First-principles data

r2SCAN meta-GGA predicts that a TaPd2 contact on silicon(100) has an energy per unit interface area of 0.06 J/m2. r2SCAN meta-GGA predicts that a ScPd contact on 4H-SiC(000-1) has an energy per unit interface area of 1.52 J/m2. r2SCAN meta-GGA gives a PtIn2 contact on beryllium telluride (001) an energy per unit interface area of 0.70 J/m2. r2SCAN meta-GGA gives a ScCu2Ga contact on 3C-SiC(100) an energy per unit interface area of 1.52 J/m2. r2SCAN meta-GGA predicts that a cobalt distannide contact on 6H-SiC(0001) has an energy per unit interface area of 1.27 J/m2. r2SCAN meta-GGA gives a La2Ni3 contact on aluminum nitride (0001) an energy per unit interface area of 1.21 J/m2. r2SCAN meta-GGA predicts that Ta2AlC on Si(111) has an energy per unit interface area of 1.26 J/m2. r2SCAN meta-GGA gives an Au5Sn contact on cadmium sulfide (0001) an energy per unit interface area of 0.17 J/m2. r2SCAN meta-GGA gives a Ti2Ga3 contact on SiGe(100) an energy per unit interface area of 0.81 J/m2. r2SCAN meta-GGA gives a zirconium digermanide contact on 3C-SiC(110) an energy per unit interface area of 2.19 J/m2. r2SCAN meta-GGA gives a lithium contact on gallium phosphide (100) an energy per unit interface area of -2.53 J/m2. r2SCAN meta-GGA gives a VCoSi contact on zinc telluride (001) an energy per unit interface area of 1.96 J/m2. r2SCAN meta-GGA gives a cobalt disilicide contact on α-Ga2O3(11-20) an energy per unit interface area of -0.35 J/m2. r2SCAN meta-GGA predicts that Y5Ge3 on In2AsP(110) has an energy per unit interface area of -1.16 J/m2. r2SCAN meta-GGA predicts that a tungsten diboride contact on O-terminated diamond(111) has an energy per unit interface area of -2.06 J/m2. r2SCAN meta-GGA predicts that AuAl2 on ZnO(0001) has an energy per unit interface area of -2.03 J/m2. r2SCAN meta-GGA gives an AuCu contact on zinc oxide (000-1) an energy per unit interface area of 0.90 J/m2. r2SCAN meta-GGA gives a LaPt5 contact on Ga2AsSb(001) an energy per unit interface area of 0.07 J/m2. r2SCAN meta-GGA predicts that a hafnium carbide contact on 3C-SiC(100) has an energy per unit interface area of 3.07 J/m2. r2SCAN meta-GGA gives a CuZn contact on AlGaN2(0001) an energy per unit interface area of 1.60 J/m2. r2SCAN meta-GGA gives a Pt3Zn contact on zinc oxide (10-10) an energy per unit interface area of 1.49 J/m2. r2SCAN meta-GGA predicts that an iridium contact on O-terminated diamond(100) has an energy per unit interface area of 1.50 J/m2. r2SCAN meta-GGA predicts that a VPd2 contact on c-BN(001) has an energy per unit interface area of 3.64 J/m2. r2SCAN meta-GGA gives a Pt2Ge contact on β-Ga2O3(100) an energy per unit interface area of 1.61 J/m2.